DFT results

[strained cells' levels (r2SCAN, without spin-orbit coupling)] trigonal Y2O2S: electron deformation potential = 0.7 eV
[strained cells' levels (r2SCAN, without spin-orbit coupling)] Cu2BaO4 in Cmmm, temperature: 900, bands: hse06, carriers: electrons, doping: 19: electron deformation potential = 1.3 eV